Task: estimate the r2SCAN+D3(BJ) result for NaRhF6 in R-3, no. 148.
Answer: unit-cell volume (hexagonal axes) 325.9 Å³, number of formula units Z 3 and volume per atom 13.58 Å³

Q: What does r2SCAN meta-GGA give for Ba4Ta2O9 in P-3c1?
A: The unit-cell volume is 519.0 Å³ and the number of atoms in the cell is 30.

Task: estimate the DFT (PBEsol) result for Ni<sub>4</sub>PdV in F-43m, #216.
Answer: unit-cell volume 275.3 Å³, number of formula units Z 4 and volume per atom 11.47 Å³

Q: What does SevenNet-l3i5 (machine-learned potential) give for GaAlSc<sub>2</sub>O<sub>6</sub> in R3, #146?
A: The unit-cell volume (hexagonal axes) is 315.6 Å³ and the number of formula units Z is 3.

Task: estimate the r2SCAN meta-GGA result for Ca<sub>2</sub>Na<sub>2</sub>NCl<sub>3</sub> in R-3m, #166.
Answer: unit-cell volume (hexagonal axes) 481.4 Å³ and number of formula units Z 3

Task: estimate the PET-OMat-S (machine-learned potential) result for Al<sub>4</sub>AgCo<sub>2</sub> in R3m, #160.
Answer: unit-cell volume (hexagonal axes, 21 atoms) 302.6 Å³

Task: estimate the r2SCAN meta-GGA result for ZnBeSe<sub>2</sub> in I-42d, #122.
Answer: unit-cell volume (16 atoms) 316.2 Å³

Q: What does HSE06 hybrid DFT give for ZnAu<sub>2</sub>SiS<sub>2</sub>Se<sub>2</sub> in C2, #5?
A: The unit-cell volume (16 atoms) is 361.1 Å³.

Task: estimate the r2SCAN+rVV10 result for PdKGe in C2/m, #12.
Answer: unit-cell volume 300.2 Å³ and number of atoms in the cell 12

Q: What does r2SCAN meta-GGA give for Mn<sub>3</sub>Mg<sub>2</sub>Si in C2, #5?
A: The unit-cell volume is 192.1 Å³, the number of formula units Z is 2 and the volume per atom is 16.01 Å³.

Q: What does rVV10 give for Ga<sub>2</sub>AuAgLa in P4/nmm, #129?
A: The unit-cell volume (10 atoms) is 220.2 Å³.

Task: estimate the r2SCAN+U result for FeMnLi<sub>2</sub>O<sub>4</sub> in P-42<sub>1</sub>m, #113.
Answer: unit-cell volume 145.9 Å³, number of atoms in the cell 16 and volume per atom 9.120 Å³

Q: What does MACE-MPA-0 (machine-learned potential) give for Fe6In2N in Fm-3m?
A: The unit-cell volume (36 atoms) is 450.0 Å³.

Task: estimate the DFT (PBE) result for SnHfCa<sub>2</sub>O<sub>6</sub> in Amm2, #38.
Answer: unit-cell volume 278.8 Å³, number of atoms in the cell 20 and volume per atom 13.94 Å³

Q: What does r2SCAN meta-GGA give for Pd<sub>6</sub>BaO<sub>8</sub> in Fm-3m, #225?
A: The unit-cell volume (Z = 4) is 931.2 Å³.

Task: estimate the r2SCAN0 result for Ir<sub>2</sub>Ho in Fd-3m, #227.
Answer: unit-cell volume (Z = 8) 415.7 Å³ and volume per atom 17.32 Å³

Q: What does r2SCAN meta-GGA give for Cu<sub>2</sub>MgGe in Pnma, #62?
A: The unit-cell volume is 241.1 Å³ and the number of formula units Z is 4.

Q: What does r2SCAN meta-GGA give for Ru4GeSi3 in R3?
A: The unit-cell volume (hexagonal axes) is 321.0 Å³ and the number of formula units Z is 3.

Task: estimate the r2SCAN meta-GGA result for AgLiAt<sub>2</sub> in P-42<sub>1</sub>m, #113.
Answer: unit-cell volume 256.2 Å³, number of atoms in the cell 8 and volume per atom 32.03 Å³

Task: estimate the PET-OMat-S (machine-learned potential) result for TaLi<sub>7</sub>O<sub>6</sub> in R3, #146.
Answer: unit-cell volume (hexagonal axes, Z = 3) 395.9 Å³ and volume per atom 9.426 Å³

Q: What does DFT (PBEsol) give for Al<sub>3</sub>Ga<sub>2</sub>InP<sub>6</sub> in P31m, #157?
A: The unit-cell volume (12 atoms) is 252.8 Å³.

Task: estimate the DFT (PBE) result for NbVCN in P-6m2, #187.
Answer: unit-cell volume (Z = 1) 46.80 Å³

Task: estimate the DFT (PBEsol) result for YOF in P2<sub>1</sub>/c, #14.
Answer: unit-cell volume 167.3 Å³ and number of formula units Z 4

Q: What does DFT (PBEsol) give for Al<sub>2</sub>RbCsBrCl<sub>5</sub> in Imm2, #44?
A: The unit-cell volume is 565.3 Å³, the number of formula units Z is 2 and the volume per atom is 28.26 Å³.